{"formula": "Ni3Sb on top of Si (111)", "xc": "r2SCAN", "interface energy [J/m²]": -0.72}
{"formula": "triclinic Ru3Al2Si3", "sg": "P-1", "xc": "r2SCAN + SOC", "remark": "The undoped crystal's own electrons and holes change the coefficient by 10 μV/K or more up to 10¹⁸ per cm³ at 300 K, up to 10¹⁹ at 600 K and up to 10²⁰ at 900 K, and the second set's often at heavier doping and lower temperature too. Those values hang on the gap, and on giving electrons and holes the same relaxation time. HSE06 gives these bands a gap of 0.60 eV", "undoped Seebeck coefficient (best conducting, 300 K) [μV/K]": 140, "undoped Seebeck coefficient (best conducting, 600 K) [μV/K]": 151, "undoped Seebeck coefficient (best conducting, 900 K) [μV/K]": 150, "undoped Seebeck coefficient (second, 300 K) [μV/K]": 239, "undoped Seebeck coefficient (second, 600 K) [μV/K]": 161, "undoped Seebeck coefficient (second, 900 K) [μV/K]": 171}
{"formula": "triclinic C28H34N8O8S2", "sg": "P-1", "xc": "r2SCAN+rVV10", "energy above hull [meV/atom]": 194, "cohesive energy [eV/atom]": 4.79, "density [g/cm³]": 1.49}
{"formula": "monoclinic WIrRh", "sg": "P21/m", "case": "(010) surface, 4.3-Å-thick slab", "xc": "HSE06", "work function [eV]": 5.09}
{"formula": "monoclinic Ca2Co2Sn2C", "sg": "C2/m", "xc": "r2SCAN", "states at the Fermi level [per eV per atom]": 0.37}
{"formula": "Ruddlesden-Popper SrSm2Al2O7", "xc": "r2SCAN, of the electrons alone, at long wavelengths", "birefringence": 0.007, "refractive index": 1.983}
{"formula": "orthorhombic KAg2NbSe4", "sg": "Ama2", "xc": "r2SCAN+rVV10", "density [g/cm³]": 4.75}
{"formula": "cubic Pt7Bi", "sg": "Fm-3m", "xc": "r2SCAN", "unscreened plasma energy of free electrons [eV]": 3.85, "lowest plasmon [eV]": 23.20, "plasmonic quality −ε1/ε2 at 633 nm": 0.21, "sunlight absorbed by an opaque piece [%]": 32, "daylight through a 10 nm film [%]": 21, "mean interband ε2 from 800 to 2500 nm": 76}
{"formula": "trigonal In2CrTe4", "sg": "P-3m1", "xc": "r2SCAN+rVV10", "quadrupole coupling size (Cr) [MHz]": 1.02, "highest NQR line (Cr) [MHz]": 0.511}
{"formula": "TiRh6Ge", "sg": "P4/mmm", "xc": "r2SCAN", "remark": "metallic, and in good metals electrons carry most of the heat", "bulk over shear modulus": 2.30, "longitudinal sound speed [km/s]": 5.96, "transverse sound speed [km/s]": 3.13, "mean sound speed [km/s]": 3.50, "Debye temperature [K]": 433, "minimum lattice thermal conductivity [W/(m K)]": 1.2}
{"formula": "hexagonal LaMgTl", "sg": "P-62m", "xc": "r2SCAN", "shear modulus [GPa]": 34.8, "Young's modulus [GPa]": 85.1, "Poisson ratio": 0.22, "density [g/cm³]": 7.10, "hydrostatic bulk modulus [GPa]": 50.7, "universal anisotropy index": 0.32}
{"formula": "tetragonal Hf4TiRh5", "sg": "P4/mmm", "xc": "r2SCAN", "width of hyperbolic range [eV]": 0.00, "mean interband ε2 from 800 to 2500 nm": 25}